Formula	Space group	Theory	Remark	ΔH_f [eV atom⁻¹]	observed
rhombohedral Ta2AlSe2	R-3m	MACE-MPA-0 (machine-learned potential)	doubtful: it includes the strain energy of another functional's geometry	-0.42	-
orthorhombic Ag4AuF5	Immm	r2SCAN meta-GGA	-	-0.99	-
orthorhombic TaVCS2	Pnma	r2SCAN meta-GGA	-	-0.95	-
Ca2Cu5N3	Amm2	r2SCAN meta-GGA	-	-0.34	-
BaSrAg2Sb2	P-3m1	r2SCAN meta-GGA	-	-0.91	-
C9H13ClN2O2	P-1	r2SCAN+rVV10	-	-0.34	-
rhombohedral Ge9C5	R3m	PET-OMAD-S (machine-learned potential)	-	0.43	-
orthorhombic La2Cu2O5	Pbam	r2SCAN meta-GGA	-	-2.39	-
orthorhombic La6GeP4	Cmcm	r2SCAN+rVV10	-	-1.54	-
rhombohedral ordered In1.5Al0.5S3	R3	DFT-LDA	-	-0.83	-
B2 nickel monoaluminide	-	B3LYP	-	-0.75	formation enthalpy = -120 kJ/mol (B2)
orthorhombic SnS3	P2_12_12	r2SCAN+rVV10	-	-0.14	-